BrClHg₂P (C2/m), Hᵢ, under the most favorable growth conditions for the defect by r2SCAN+rVV10 with HSE06 band edges => formation energy with Fermi level in mid gap 1.07 eV
AgAlSSe (Cc), F_S, under the most favorable growth conditions for the defect by r2SCAN with HSE06 band edges => formation energy with Fermi level in mid gap 1.62 eV